r2SCAN + spin-orbit coupling predicts that electrons as charge carriers in Ba2NBr in R-3m (remark: The undoped crystal's own electrons and holes change the coefficient by 10 μV/K or more up to 10¹⁸ per cm³ at 900 K, and the second set's often at heavier doping and lower temperature too. Those values hang on the gap, and on giving electrons and holes the same relaxation time. r2SCAN usually makes a gap too narrow. HSE06 gives these bands a gap of 1.90 eV) has a highest power factor over relaxation time (300 K) of 12 ×10¹⁰ W/(m K² s), a highest power factor over relaxation time (600 K) of 32 ×10¹⁰ W/(m K² s) and a highest power factor over relaxation time (900 K) of 55 ×10¹⁰ W/(m K² s).
HSE06 + spin-orbit coupling predicts that electrons as charge carriers in MgAl2Se4 in R-3m has a highest power factor over relaxation time (300 K) of 22 ×10¹⁰ W/(m K² s), a highest power factor over relaxation time (600 K) of 64 ×10¹⁰ W/(m K² s) and a highest power factor over relaxation time (900 K) of 110 ×10¹⁰ W/(m K² s).
HSE06 + spin-orbit coupling gives electrons as charge carriers in C4H7ClN2Na2O4S in Imma a highest power factor over relaxation time (300 K) of 7.2 ×10¹⁰ W/(m K² s), a highest power factor over relaxation time (600 K) of 13 ×10¹⁰ W/(m K² s) and a highest power factor over relaxation time (900 K) of 15 ×10¹⁰ W/(m K² s).
HSE06 + spin-orbit coupling predicts that electrons as charge carriers in AgGaGeSe4 in I-4 has a highest power factor over relaxation time (with a coefficient of at least 100 microvolt per K, 300 K) of 1.7 ×10¹⁰ W/(m K² s) and a highest power factor over relaxation time (with a coefficient of at least 100 microvolt per K, 600 K) of 5.6 ×10¹⁰ W/(m K² s).
HSE06 + spin-orbit coupling gives electrons in BiCdO2Cl in P21/m a highest power factor over relaxation time (with a coefficient of at least 100 microvolt per K, 600 K) of 18 ×10¹⁰ W/(m K² s).
HSE06 + spin-orbit coupling gives p-type conduction in YAgSe2 in P-421m a highest power factor over relaxation time (300 K) of 6.1 ×10¹⁰ W/(m K² s), a highest power factor over relaxation time (600 K) of 23 ×10¹⁰ W/(m K² s) and a highest power factor over relaxation time (900 K) of 44 ×10¹⁰ W/(m K² s).
r2SCAN + spin-orbit coupling gives electrons in Sr3Ga2As4 in C2/c (remark: The undoped crystal's own electrons and holes change the coefficient by 10 μV/K or more up to 10¹⁸ per cm³ at 900 K, and the second set's often at heavier doping and lower temperature too. Those values hang on the gap, and on giving electrons and holes the same relaxation time. r2SCAN usually makes a gap too narrow. HSE06 gives these bands a gap of 1.31 eV) a highest power factor over relaxation time (300 K) of 11 ×10¹⁰ W/(m K² s), a highest power factor over relaxation time (600 K) of 25 ×10¹⁰ W/(m K² s) and a highest power factor over relaxation time (900 K) of 36 ×10¹⁰ W/(m K² s).
HSE06 + spin-orbit coupling predicts that electrons as charge carriers in wurtzite-derived Mg2PN3 has a highest power factor over relaxation time (300 K) of 11 ×10¹⁰ W/(m K² s), a highest power factor over relaxation time (600 K) of 38 ×10¹⁰ W/(m K² s) and a highest power factor over relaxation time (900 K) of 67 ×10¹⁰ W/(m K² s).
HSE06 + spin-orbit coupling gives electrons as charge carriers in ordered Mg0.5Zn0.5Te in Pmn21 a highest power factor over relaxation time (with a coefficient of at least 100 microvolt per K, 300 K) of 1.6 ×10¹⁰ W/(m K² s).
r2SCAN + spin-orbit coupling predicts that holes in TeO2 in Pmc21 has a highest power factor over relaxation time (300 K) of 11 ×10¹⁰ W/(m K² s), a highest power factor over relaxation time (600 K) of 25 ×10¹⁰ W/(m K² s) and a highest power factor over relaxation time (900 K) of 37 ×10¹⁰ W/(m K² s).
HSE06 + spin-orbit coupling predicts that holes in Al6(BO3)5F3 in P63/m (remark: The holes are so heavy that they may hop rather than move in bands, which the calculation assumes) has a highest power factor over relaxation time (300 K) of 8.7 ×10¹⁰ W/(m K² s).
HSE06 + spin-orbit coupling predicts that electrons in Sr2Hf7O16 in R-3 has a highest power factor over relaxation time (300 K) of 12 ×10¹⁰ W/(m K² s), a highest power factor over relaxation time (600 K) of 17 ×10¹⁰ W/(m K² s) and a highest power factor over relaxation time (900 K) of 20 ×10¹⁰ W/(m K² s).
r2SCAN + spin-orbit coupling predicts that holes in AlV3O9 in C2/c (remark: The holes are so heavy that they may hop rather than move in bands, which the calculation assumes) has a highest power factor over relaxation time (300 K) of 9.3 ×10¹⁰ W/(m K² s), a highest power factor over relaxation time (600 K) of 9.9 ×10¹⁰ W/(m K² s) and a highest power factor over relaxation time (900 K) of 11 ×10¹⁰ W/(m K² s).
r2SCAN + spin-orbit coupling gives holes in TiIrZnAl in F-43m (remark: The undoped crystal's own electrons and holes change the coefficient by 10 μV/K or more up to 10¹⁹ per cm³ at 600 K and up to 10²⁰ at 900 K, and the second set's often at heavier doping and lower temperature too. Those values hang on the gap, and on giving electrons and holes the same relaxation time. HSE06 gives these bands a gap of 0.71 eV) a highest power factor over relaxation time (with a coefficient of at least 100 microvolt per K, 300 K) of 23 ×10¹⁰ W/(m K² s).
HSE06 + spin-orbit coupling gives p-type conduction in MgHfN2 in Pnma a highest power factor over relaxation time (with a coefficient of at least 100 microvolt per K, 900 K) of 25 ×10¹⁰ W/(m K² s).
r2SCAN + spin-orbit coupling gives holes in TaTc in Pm-3m (remark: The undoped crystal's own electrons and holes change the coefficient by 10 μV/K or more up to 10²¹ per cm³ at 300 K, up to 10²¹ at 600 K and up to 10²¹ at 900 K, and the second set's often at heavier doping and lower temperature too. Those values hang on the overlap, and on giving electrons and holes the same relaxation time. HSE06 gives these bands no gap) a highest power factor over relaxation time (300 K) of 0.65 ×10¹⁰ W/(m K² s), a highest power factor over relaxation time (600 K) of 2.4 ×10¹⁰ W/(m K² s) and a highest power factor over relaxation time (900 K) of 5.3 ×10¹⁰ W/(m K² s).